Formula  Symmetry  Case  Method  Result
LaYAu2Ge2  Imm2  -  hybrid DFT (HSE06)  calculated Eg 0.00 eV
rhombohedral Cu3TaS3Te  R3m  -1% uniaxial strain along [1-100]  DFT (r2SCAN)  orientationally averaged effective hole mass (harmonic average) 0.622 m0; E_strained − E_unstrained 0.467 meV/atom; uniaxial stress (tension positive) -0.576 GPa